At the r2SCAN with HSE06 band edges level, N on O's site in KNa2O(OH) (I4mm) (site 2a at 0 0 0.36, in the growth that favours it most) shows a formation energy ΔE$_f$ with the Fermi level at the center of the bandgap of 2.25 eV.